Within r2SCAN, Zr$_9$C$_2$N$_4$ (P$\bar{3}$c1) is found to have an average volume per atom of 15 Å3/atom. Within r2SCAN, potassium dysprosium telluride (KDyTe2) (R-3m, rhombohedral) is found to have an average volume per atom of 36 Å3/atom.